Computed values

PBE+D3(BJ) predicts that S2 Zr1 [P-3m1] has a unit-cell volume (3 atoms) of 65.00 Å³.
DFT (PBEsol) gives B2 CoFe [Pm-3m] a unit-cell volume of 22.19 Å³ and a number of formula units Z of 1.
HSEsol predicts that C2 Mo1 Ta1 [P-6m2] has a unit-cell volume of 42.27 Å³, a number of formula units Z of 1 and a volume per atom of 10.57 Å³.
DFT (r2SCAN) gives C5 Mo1 Zr4 [R-3m] a unit-cell volume (hexagonal axes, Z = 3) of 372.9 Å³ and a volume per atom of 12.43 Å³.
vdW-DF3-opt2 predicts that Cu2O [Cmcm] has a unit-cell volume (12 atoms) of 156.4 Å³.
optB86b-vdW predicts that Al1 Ir1 Sr2 [R3m] has a unit-cell volume (hexagonal axes, Z = 3) of 384.6 Å³.
r²SCAN-L predicts that TiSnO4 [I41md] has a unit-cell volume (Z = 4) of 273.3 Å³ and a volume per atom of 11.39 Å³.
DFT (PBEsol) predicts that La2 O2 Se1 [P-3m1] has a unit-cell volume (Z = 1) of 100.6 Å³.
PET-OMAD-S (machine-learned potential) gives ordered Sn0.25Ge0.75S0.5Se0.5 [R3m] a unit-cell volume (hexagonal axes, 24 atoms) of 521.8 Å³.
HISS gives In1 Sc3 Te6 Tl2 [C2/m] a unit-cell volume (Z = 2) of 756.9 Å³ and a volume per atom of 31.54 Å³.
PET-OMat-S (machine-learned potential) gives Ni1 Pd2 Ta1 [P4/mmm] a unit-cell volume (4 atoms) of 58.56 Å³.
vdW-DF-cx predicts that rhombohedral Sb [R-3m] has a unit-cell volume (hexagonal axes, 6 atoms) of 184.1 Å³.